Hf0.6Sr0.35Sc0.05O1.625 glass by r2SCAN+rVV10 (remark: a learned potential made the glass; this method failed its lab check; its conductivities tend to be low) => harmonic Allen-Feldman heat conductivity at room temperature 0.695 W/(m·K), thermal diffusivity (300 K) 0.306 mm²/s
Hf0.66Al0.34O1.83 glass by r2SCAN+rVV10 (remark: a learned potential made the glass; this method failed its lab check; its conductivities tend to be low) => harmonic Allen-Feldman heat conductivity at room temperature 0.851 W/(m·K), thermal diffusivity (300 K) 0.336 mm²/s
Sn0.64Zn0.36O1.64 glass by r2SCAN+rVV10 (remark: a learned potential made the glass; this method failed its lab check; its conductivities tend to be low) => harmonic Allen-Feldman heat conductivity at room temperature 0.812 W/(m·K), thermal diffusivity (300 K) 0.318 mm²/s
amorphous Zn54Ga23In23 oxide by r2SCAN+rVV10 (remark: a learned potential made the glass; this method failed its lab check; its conductivities tend to be low) => harmonic Allen-Feldman heat conductivity at room temperature 0.750 W/(m·K), thermal diffusivity (300 K) 0.290 mm²/s
Al0.39Ta0.31Ti0.3O1.96 glass by r2SCAN+rVV10 (remark: a learned potential made the glass; this method failed its lab check; its conductivities tend to be low) => harmonic Allen-Feldman heat conductivity at room temperature 0.942 W/(m·K), thermal diffusivity (300 K) 0.388 mm²/s
amorphous Si76La24 oxynitride with 18% N by r2SCAN+rVV10 (remark: a learned potential made the glass; this method failed its lab check; its conductivities tend to be low) => harmonic Allen-Feldman heat conductivity at room temperature 0.734 W/(m·K), thermal diffusivity (300 K) 0.392 mm²/s
amorphous Ge10As5Se45Te40 by r2SCAN+rVV10 (remark: a learned potential made the glass; this method failed its lab check; its conductivities tend to be low) => harmonic Allen-Feldman heat conductivity at room temperature 0.127 W/(m·K), thermal diffusivity (300 K) 0.104 mm²/s
amorphous Zn49Sn29Al12Ga10 oxide by r2SCAN+rVV10 (remark: a learned potential made the glass; this method failed its lab check; its conductivities tend to be low) => harmonic Allen-Feldman heat conductivity at room temperature 0.777 W/(m·K), thermal diffusivity (300 K) 0.300 mm²/s
Hf0.81Ba0.19O1.81 glass by r2SCAN+rVV10 (remark: a learned potential made the glass; this method failed its lab check; its conductivities tend to be low) => harmonic Allen-Feldman heat conductivity at room temperature 0.680 W/(m·K), thermal diffusivity (300 K) 0.297 mm²/s
a-SiO2-La2O3 (molar ratio 95.3:4.7) by r2SCAN+rVV10 (remark: a learned potential made the glass; the cells have voids; this method failed its lab check; its conductivities tend to be low) => harmonic Allen-Feldman heat conductivity at room temperature 0.876 W/(m·K), thermal diffusivity (300 K) 0.507 mm²/s
La0.49Hf0.23Zr0.16Sc0.12O1.695 glass by r2SCAN+rVV10 (remark: a learned potential made the glass; this method failed its lab check; its conductivities tend to be low) => harmonic Allen-Feldman heat conductivity at room temperature 0.764 W/(m·K), thermal diffusivity (300 K) 0.336 mm²/s
amorphous C79H21 at 2.713 g/cm³ by r2SCAN+rVV10 (remark: a learned potential made the glass; the glass is under strong stress; this method failed its lab check; its conductivities tend to be low) => harmonic Allen-Feldman heat conductivity at room temperature 1.83 W/(m·K), thermal diffusivity (300 K) 0.951 mm²/s
amorphous Bi61Ta39 oxide by r2SCAN+rVV10 (remark: a learned potential made the glass; this method failed its lab check; its conductivities tend to be low) => harmonic Allen-Feldman heat conductivity at room temperature 0.566 W/(m·K), thermal diffusivity (300 K) 0.271 mm²/s